Computed values

With r²SCAN, we obtain for LaPd4Pt2 in I4/mmm a field gradient's asymmetry (La) of 0.00, a field gradient Vzz (Pd) of 9.66 ×10²¹ V/m² and a field gradient's asymmetry (Pd) of 0.56.
Calculations on C8H4F4N2O4 in C2/c with HSE06 yield a calculated least direct gap of 3.97 eV and a calculated band gap with spin-orbit coupling of 3.94 eV.